DFT results

Compound & Symmetry & Method & Result \\
\hline
Mg2CdCaSe4 & Cm & r²SCAN & unit cell volume 464.5 Å³; number of atoms in the cell 16; volume per atom 29.03 Å³ \\
B2 TiAu & Pm-3m & r²SCAN & unit cell volume 34.58 Å³; number of atoms in the cell 2 \\